DFT results

formula	symmetry	method	remark	result
Rb2K2AuICl2	No. 10	DFT-r2SCAN	-	volume of the conventional unit cell (Z = 1) 310.1 Å³
BaCaHf2O6	No. 107	DFT-r2SCAN	-	volume of the conventional unit cell 285.1 Å³; number of formula units Z 2; volume per atom 14.26 Å³
LiSc2Al3	No. 164	DFT-PBE	-	unit-cell volume (Z = 1) 110.8 Å³
Mg4MnSe2Te3	Imm2	HISS	not the ground state	cell volume V (Z = 2) 605.8 Å³